{"formula": "Ca4Cd2As2BiSb", "sg": "Cm", "xc": "GLLB-SC", "mean electron effective mass [electron masses]": 0.12}
{"formula": "rhombohedral As₂Te₂S", "sg": "R3̄m, No. 166", "xc": "r2SCAN+rVV10", "bulk over shear modulus": 1.59, "longitudinal sound speed [km/s]": 3.48, "transverse sound speed [km/s]": 2.03, "mean sound speed [km/s]": 2.25, "Debye temperature [K]": 228, "minimum lattice thermal conductivity [W/(m K)]": 0.48}
{"formula": "tetragonal PtMn₂Ge", "sg": "P4/mmm, No. 123", "xc": "DFT-r2SCAN", "field gradient Vzz (Mn) [×10²¹ V/m²]": -3.13, "field gradient's asymmetry (Mn)": 0.87, "quadrupole coupling size (Mn) [MHz]": 25.0, "highest NQR line (Mn) [MHz]": 6.75, "field gradient Vzz (Ge) [×10²¹ V/m²]": -6.43, "field gradient's asymmetry (Ge)": 0.00}
{"formula": "tetragonal PbCaSe₂", "sg": "P4/mmm, No. 123", "xc": "r2SCAN shifted to the HSE06 gap+SOC", "theoretical onset above band gap [eV]": 0.19, "onset of direct absorption at 10 per μm [eV]": 1.46, "direct absorption at 589 nm [per μm]": 25, "efficiency of an ideal solar cell 0.5 μm thick by direct absorption [%]": 2.9}
{"formula": "Sc3MgC", "sg": "P63/mmc", "xc": "DFT-r2SCAN", "mean Bader charge (Sc) [e]": 1.24, "mean Bader charge (Mg) [e]": -1.33, "mean Bader charge (C) [e]": -2.38}
{"formula": "rhombohedral Fe₁₁VSi₄", "sg": "R3̄m, No. 166", "xc": "DFT-r2SCAN", "shear modulus [GPa]": 83.1, "Young's modulus [GPa]": 214, "Poisson ratio": 0.29, "density [g/cm³]": 7.28, "hydrostatic bulk modulus [GPa]": 170, "universal anisotropy index": 2.8}
{"formula": "FeZnGe4", "sg": "I4/mcm", "xc": "DFT-r2SCAN", "field gradient Vzz (Ge) [×10²¹ V/m²]": 4.99, "field gradient's asymmetry (Ge)": 0.84, "quadrupole coupling size (Ge) [MHz]": 23.7, "highest NQR line (Ge) [MHz]": 3.71}
{"formula": "La4Zn3Si", "sg": "P4/mmm", "xc": "DFT-r2SCAN", "mean Bader charge (La) [e]": 1.17, "mean Bader charge (Zn) [e]": -1.05, "mean Bader charge (Si) [e]": -1.55}
{"formula": "trigonal Ba₃P₆O₆N₈", "sg": "P3̄, No. 147", "case": "substitutional lanthanum impurity at the barium site (La_Ba), Wyckoff position 1a at (0, 0, 0), chemical potentials set by the host's decomposition phases", "xc": "r2SCAN with HSE06 band edges", "remark": "further charges may be stable", "formation energy with Fermi level at valence band top (charge 0) [eV]": 2.60, "formation energy with Fermi level at valence band top (charge -1) [eV]": 5.21}
{"formula": "triclinic MoAg₂CsCl₈", "sg": "P1̄, No. 2", "xc": "r2SCAN+U+rVV10", "mean Bader basin volume (Cs) [Å³]": 36.0, "mean Bader basin volume (Ag) [Å³]": 19.3, "mean Bader basin volume (Mo) [Å³]": 12.2, "mean Bader basin volume (Cl) [Å³]": 28.5}
{"formula": "TaNb2V", "sg": "P4/mmm", "xc": "DFT-r2SCAN", "permittivity at 633 nm (ε1)": -2.5, "permittivity at 633 nm (ε2)": 23}
{"formula": "cubic RuVTa₂", "sg": "Fm3̄m, No. 225", "xc": "DFT-r2SCAN", "colour CIELAB (L*)": 82, "colour CIELAB (a*)": -2, "colour CIELAB (b*)": 1, "colour CIELAB (C*)": 2}
{"formula": "orthorhombic HoAsSe", "sg": "Pnma, No. 62", "case": "temp. 300 K", "xc": "DFT-r2SCAN", "frequency below which heat is carried (50%) [cm-1]": 78, "frequency below which heat is carried (90%) [cm-1]": 142}
{"formula": "tetragonal Ti₂Sc₂CSb₂", "sg": "I4/mmm, No. 139", "xc": "DFT-r2SCAN", "resistivity times mean free path along worst axis [×10⁻¹⁶ Ω m²]": 28.3}
{"formula": "monoclinic Ru₃CoAs₈", "sg": "P2/m, No. 10", "case": "double counting: fixed, bands: pbesol, kelvin: 600", "xc": "PBEsol+DMFT at 600 K with a fixed double counting", "magnetic ions' share of the states at the poorer edge of the gap by DMFT, taken as 0 if there is no gap or a wide band sets it [%]": 0.00}
{"formula": "hexagonal SnNi₃", "case": "temp. 600 K", "xc": "DFT-r2SCAN", "remark": "metallic, and in good metals electrons carry most of the heat; by r2SCAN, their part is 64 W/(m K) at 300 K; the lattice part leaves out scattering by electrons, so may be too high", "lattice thermal conductivity (a) [W/(m K)]": 3.0, "lattice thermal conductivity (b) [W/(m K)]": 3.0, "lattice thermal conductivity (c) [W/(m K)]": 3.9}